First-principles data

1. In₅P₂As₂Sb (Imm2): r²SCAN unit cell volume 572.1 Å³, number of atoms in the cell 20
2. Co₃SnGe₂ (P6/mmm): PET-OMat-S (machine-learned potential) volume of the conventional unit cell (Z = 1) 88.88 Å³
3. theta-TaN: r²SCAN cell volume V (Z = 1) 21.53 Å³, volume per atom 10.77 Å³
4. PbSnSe2 (Amm2): rev-vdW-DF2 unit cell volume (Z = 2) 222.1 Å³
5. ReOCl₃ (P2₁/c): r2SCAN+rVV10 volume of the conventional unit cell 442.6 Å³, number of atoms in the cell 20
6. Ba4Ir6O19 (I23): r2SCAN+rVV10 volume of the unit cell 828.8 Å³, number of atoms in the cell 58
7. VTiSi₄ (F222): AM05 unit cell volume 312.1 Å³, number of atoms in the cell 24
8. Zn₃Pd₂ (R3̄m): HSE volume of the unit cell (hexagonal axes) 216.0 Å³, number of formula units Z 3, volume per atom 14.40 Å³
9. PtInGa (F-43m): GGA-PBE unit cell volume (Z = 4) 246.1 Å³
10. Li₂SrBaP₂ (P3̄m1): MS-PBEl unit cell volume 145.3 Å³, number of formula units Z 1
11. NiCo (P6̄m2): TPSS unit-cell volume 21.04 Å³, number of formula units Z 1
12. PrEu (P-6m2): r²SCAN unit cell volume 76.46 Å³, number of atoms in the cell 2, volume per atom 38.23 Å³
13. NaWO3 (Pm-3m): r²SCAN unit-cell volume 58.25 Å³, number of atoms in the cell 5
14. ZnMg₂HgTe₄ (Pmm2): r²SCAN unit cell volume (8 atoms) 262.3 Å³
15. BeBF₅ (C2): r2SCAN+rVV10 conventional cell volume 361.5 Å³, number of formula units Z 4
16. ZnS (P3m1): GGA-PBEsol conventional cell volume (16 atoms) 307.2 Å³
17. Cs2InCmI6 (Fm-3m): r2SCAN+rVV10 unit cell volume (40 atoms) 2000 Å³
18. SnAu₄Ge₃As₄ (P1): SevenNet-l3i5 (machine-learned potential) conventional cell volume 286.0 Å³, number of atoms in the cell 12
19. MnLaSe₃ (P2₁/c): r2SCAN+rVV10 conventional cell volume 530.2 Å³, number of formula units Z 4, volume per atom 26.51 Å³
20. anatase-type ZrO₂: GGA-PBEsol cell volume V 170.7 Å³, number of formula units Z 4
21. AuCu₂Ni (I4̄m2): r²SCAN unit-cell volume 101.8 Å³, number of formula units Z 2, volume per atom 12.72 Å³
22. ScAsF₈ (P1̄): r2SCAN+rVV10 volume of the unit cell (Z = 2) 303.4 Å³, volume per atom 15.17 Å³
23. Nb2FeCoNi2GaAl (Pmm2): SevenNet-0 (machine-learned potential) conventional cell volume (Z = 1) 106.4 Å³, volume per atom 13.30 Å³
24. Zn₂MgSrHF₇ (Amm2): r²SCAN conventional cell volume 306.0 Å³, number of formula units Z 2
25. La2AgZn3 (P-6m2): HSE unit cell volume (6 atoms) 143.0 Å³
26. Al₃CuBa (I4mm): r2SCAN+SOC volume of the unit cell 219.8 Å³, number of atoms in the cell 10
27. CoSi₂P₃ (Imm2): GGA-PBEsol unit cell volume 201.2 Å³, number of atoms in the cell 12, volume per atom 16.77 Å³
28. NbAgK₂S₄ (Fddd): r2SCAN+rVV10 volume of the unit cell 1754 Å³, number of formula units Z 8
29. Ho3Mg8 (R-3m): r2SCAN+rVV10 volume of the conventional unit cell (hexagonal axes, 33 atoms) 802.2 Å³
30. HfZnN₂ (C2/m): r²SCAN cell volume V (8 atoms) 98.80 Å³
31. InSc₇N₈ (P2/m): PET-OMAD-S (machine-learned potential) conventional cell volume 181.0 Å³, number of formula units Z 1, volume per atom 11.31 Å³
32. Ta2MoSi5C8 (R3m): r²SCAN unit cell volume (hexagonal axes) 558.8 Å³, number of formula units Z 3